Task: estimate the r2SCAN result for NaSc8HfW3C9F6 in Cm.
Answer: cell volume V (56 atoms) 715.7 Å³